First-principles data

We ran r2SCAN+rVV10 on Pb2Bi2Se2S3 (space group P-3m1) and found that its theoretical band gap is 0.67 eV.